Computed values

compound; symmetry; system; functional; remark; result
a-Ga₀.₇Ti₀.₃O₁.₆₅ gate dielectric on Ge; -; -; r2SCAN with hybrid band edges; "a learned potential made the glass; this method failed its lab check"; "electron barrier 1.002 eV; hole barrier 3.605 eV"
Rb₂KBP₂; C2/c; -; r2SCAN+rVV10; -; "field gradient Vzz (Rb) 3.50 ×10²¹ V/m²; field gradient's asymmetry (Rb) 0.52; quadrupole coupling size (Rb) 11.3 MHz; highest NQR line (Rb) 5.90 MHz; field gradient Vzz (K) -1.24 ×10²¹ V/m²; field gradient's asymmetry (K) 0.83"
La₅Rh₃Ga₂; I2₁3; -; r²SCAN; -; states at the Fermi level 1.08 per eV per atom
Y₂O₂(CO₃); Ama2; -; r²SCAN; -; "bulk over shear modulus 2.46; longitudinal sound speed 6.80 km/s; transverse sound speed 3.49 km/s; mean sound speed 3.91 km/s; Debye temperature 506 K; minimum lattice thermal conductivity 1.5 W/(m K)"
Hf₂Mn₃Ga; R3̄m; neutral Ga antisite on the Hf site, simulation box of 24 atoms; HSEsol; -; density of states within about 0.4 eV of the Fermi level 0.537 states/eV per atom
C₁₇H₁₄Cl₂O₄; P1̄; -; r²SCAN; -; r2SCAN gap without the coupling 4.15 eV
Y₈Ag₂Zn; C2/m; -; r²SCAN; -; bulk modulus 52 GPa
Ba₂NdBiO₆; C2/m; -; r²SCAN; -; bulk modulus 120 GPa
YbPd₃B; Pm3̄m; -; r²SCAN; -; "plasma frequency 3.18 eV; rms Fermi velocity 1.79 ×10⁵ m/s; resistivity times mean free path 12.5 ×10⁻¹⁶ Ω m²"
orthorhombic BeSiN2; Pna21; electrons; HSE06+SOC; -; "Seebeck coefficient at 300 K (doping 1e+18 per cm³) -456 μV/K; Seebeck coefficient at 300 K (doping 1e+19 per cm³) -262 μV/K; Seebeck coefficient at 300 K (doping 1e+20 per cm³) -98 μV/K; Seebeck coefficient at 300 K (doping 1e+21 per cm³) -43 μV/K"
MAX-phase V₂GaC(0001) on monoclinic As₂Te₃(100); -; -; r2SCAN+rVV10; this method failed a lab check: work of separation; work of separation 2.99 J/m²
keutschite (AgCu₂AsS₄); -; (001)-oriented surface, terminated by half a plane of Cu over 2 S, from the bulk band edges; HSE06; -; surface electron affinity 4.2 eV
Y₅ZrZn₆; Cmmm; -; r²SCAN; -; "elastic constant (C11) 132 GPa; elastic constant (C12) 28.9 GPa; elastic constant (C13) 51.2 GPa; elastic constant (C22) 128 GPa; elastic constant (C23) 57.1 GPa; elastic constant (C33) 104 GPa"
InSbSe; Cm; Sb-site vacancy, Wyckoff 2a (0.68, 0, 0.56), at the chemical potential limit that most favors the defect; r2SCAN+rVV10 with HSE06 band edges; -; "formation energy with Fermi level at valence band top (charge +1) 1.36 eV; formation energy with Fermi level at valence band top (charge 0) 1.48 eV; formation energy with Fermi level at valence band top (charge -1) 2.43 eV"
ScCrTeO6; P-31c; at 300 K; r2SCAN+U; -; "frequency below which heat is carried (50%) 82 cm-1; frequency below which heat is carried (90%) 206 cm-1"
P63/mmc Ti2AlC(0001) on Pnma MoO3(100); -; -; r2SCAN+rVV10; -; "shortest distance across 1.95 Å; interface dipole -1.69 eV"
Sr₂Zn₃(PO₄)₂(TeO₃)₂; P2₁/c; conduction electrons; HSE06+SOC; -; "Seebeck coefficient at 900 K (doping 1e+18 per cm³) -685 μV/K; Seebeck coefficient at 900 K (doping 1e+19 per cm³) -487 μV/K; Seebeck coefficient at 900 K (doping 1e+20 per cm³) -291 μV/K; Seebeck coefficient at 900 K (doping 1e+21 per cm³) -110 μV/K"
bcc Na(110) on hexagonal Ti(101̄1), lattice match 2; -; -; r2SCAN+rVV10; -; "work of separation 1.40 J/m²; shortest distance across 3.08 Å; contact potential -1.10 eV"
InGeO₃; C2/m; carriers: electrons; a thermal average over PBEsol's bands (fitted to HSE06's); -; electrons' conductivity mass on HSE06's bands 0.468 mₑ
Cu₄In₃AlSe₈; P1; (001)-oriented surface, terminated by Se over In and Se, from the bulk band edges; HSE06; -; surface electron affinity 4.7 eV
F-43m AlSb(110) on I-42d ZnSnSb2(110); -; -; r2SCAN+rVV10 with HSE06 band edges; -; "valence offset (film less substrate) -0.582 eV; conduction offset (film less substrate) 0.610 eV"
FeCoAlSi; Pmmm; -; r²SCAN; -; volume 11 Å³ per atom
Ca₂NiZn; R3m; -; r2SCAN+rVV10; -; "interband ε2 (0.5 eV) 77; interband ε2 (0.75 eV) 23; interband ε2 (1 eV) 12; interband ε2 (1.25 eV) 16; interband ε2 (1.5 eV) 13; interband ε2 (2 eV) 9.8"
RbCu₂AuS₂; C2/m; -; r2SCAN+rVV10; -; "electron mass (at 12° from a) 0.33 m_e; electron mass (along b) 0.39 m_e; electron mass (at 12° from the normal to the ab plane) 1.0 m_e"